First-principles data

formula & space group & case & functional & result \\
\hline
Fe2NiRh & I4/mmm & - & r²SCAN & volume 12.5 Å³/atom \\
SnTiBa₂O₆ & Fm3̄m & mobile holes (h⁺) & HSE06+SOC & Seebeck coefficient at 300 K (doping 1e+18 per cm³) 733 μV/K; Seebeck coefficient at 300 K (doping 1e+19 per cm³) 534 μV/K; Seebeck coefficient at 300 K (doping 1e+20 per cm³) 338 μV/K; Seebeck coefficient at 300 K (doping 1e+21 per cm³) 152 μV/K \\
BaMnAsF & P4/nmm & - & r²SCAN & hole mass (in the ab plane) 0.48 m_e \\
TaTl₂FrO₄ & I4̄2m & - & r²SCAN & lowest optical phonon at the zone centre (negative if imaginary) -40.99 cm⁻¹ \\
InCu₆Y₆Ge₂ & C2/m & pressurized to 15 GPa & BEEF-vdW & density of states within about 0.4 eV of the Fermi level 0.621 states/eV per atom \\
Bi₃Te₂S & P3̄m1 & - & r2SCAN+rVV10 & band centre from the Fermi level (filled shells, Te 5p) -2.91 eV; electrons per atom (filled shells, S 3p) 4.7; band centre from the Fermi level (filled shells, S 3p) -3.41 eV \\
Gd3AlS6 & Cmc21 & - & r²SCAN & nearest neighbours (Al–S) 2.25 Å; nearest neighbours (Gd–S) 2.70 Å \\
CaCu3Ge & P4mm & - & PET-OMat-S (machine-learned potential) & elastic constant C44 36.36 GPa; Poisson's ratio (Hill average) 0.326; longitudinal speed of sound in a polycrystal 4.429 km/s; transverse speed of sound in a polycrystal 2.251 km/s; elastic Debye temperature 290.4 K \\
SnZn₂Na₄Ge & Amm2 & - & r²SCAN & resistivity times mean free path along worst axis 494 ×10⁻¹⁶ Ω m² \\
VIr & Pm-3m & - & GGA-PBEsol & magnetic moment 0.77 μB/atom \\
TlCs₂Cl₃ & Immm & - & HSE & volume 40.4 Å³/atom \\
carbon disulfide & P4₂/mnm & pressurized to 0.5 GPa & HSE06+BSE & binding energy of the lowest direct exciton 1.880 eV; energy of the lowest bright exciton 1.929 eV \\
Ga₂Pt₄U₃ & C2/m & - & r²SCAN & volume 19.4 Å³/atom \\
Ta₄LaO₁₂ & Im3̄m & - & r²SCAN & field gradient's asymmetry (O) 0.23; quadrupole coupling size (O) 0.544 MHz; highest NQR line (O) 0.161 MHz \\
Sn₂Ca₂AsP₃ & C2 & - & HSE & calculated band gap 1.83 eV \\
ScBi₂S₄Br & C2/m & - & r2SCAN+rVV10 & energy above hull 1 meV/atom; cohesive energy 3.97 eV/atom; density 5.82 g/cm³; formation energy with spin-orbit coupling -0.999 eV/atom \\